DFT results

crystal	space group	theory	result
Sr4Te3S	Pm-3m, #221	MACE-MPA-0 (machine-learned potential)	conventional cell volume 284.9 Å³; number of atoms in the cell 8
Hf4InGe	Cmmm, #65	r2SCAN	conventional cell volume (12 atoms) 246.4 Å³; volume per atom 20.54 Å³